Calculated properties

rock-salt SrS (Fm-3m) by PET-MAD-S 1.6+D3(BJ) (machine-learned potential) → conventional cell volume 217.7 Å³, number of formula units Z 4, volume per atom 27.21 Å³